DFT-r2SCAN run on tetragonal V₂AgF₁₁ (I4/mcm) finished: cell volume V (Z = 4) = 785.7 Å³
DFT-r2SCAN run on orthorhombic PdPtNiHf (Pmmm) finished: cell volume V (4 atoms) = 59.63 Å³, volume per atom = 14.91 Å³
DFT-r2SCAN run on orthorhombic InScYN₃ (Imm2) finished: cell volume V = 155.6 Å³, number of formula units Z = 2, volume per atom = 12.96 Å³
PBE0 run on hcp osmium finished: cell volume V (2 atoms) = 27.62 Å³, volume per atom = 13.81 Å³
PET-OMAD-S (machine-learned potential) run on tetragonal Ag₄Na₄Se₂TeS (I4mm) finished: cell volume V = 519.8 Å³, number of atoms in the cell = 24, volume per atom = 21.66 Å³
optB86b-vdW run on PdCl2 (C2/c) finished: cell volume V (12 atoms) = 279.1 Å³
MACE-MPA-0 (machine-learned potential) run on monoclinic Bi₃Cs₃S₃Te₂Se (Cm) finished: cell volume V = 855.2 Å³, number of atoms in the cell = 24
r2SCAN+rVV10 run on orthorhombic Pt₃Se₂ (Cmmm) finished: cell volume V = 3063 Å³, number of formula units Z = 30
r2SCAN+U run on trigonal PuRhMgO₆ (P-31c) finished: cell volume V = 209.2 Å³, number of formula units Z = 2, volume per atom = 11.62 Å³
vdW-DF-cx run on cubic InZnCaBa (F-43m) finished: cell volume V (Z = 4) = 487.2 Å³, volume per atom = 30.45 Å³
PET-OMat-S (machine-learned potential) run on tetragonal NiW (P4/mmm) finished: cell volume V (2 atoms) = 26.74 Å³
DFT-r2SCAN run on monoclinic AgCrS₂O₈ (C2/m) finished: cell volume V = 298.8 Å³, number of formula units Z = 2